Simulation summary

2H-MoS2 in P63/mmc, C on S's site next to C on S's site
functional: HSE06 hybrid DFT
E_b for (C_S–C_S)× from C_S× + C_S× (energy released on pairing): 0.72 eV
E_b for (C_S–C_S)′ from C_S′ + C_S× (energy released on pairing): 1.00 eV
E_b for (C_S–C_S)′′ from C_S′ + C_S′ (energy released on pairing): 0.77 eV

Mn3CaO6 in R3
functional: HSE06 hybrid DFT
min. optical phonon freq. at Γ (imag. as negative): 169.8 cm^-1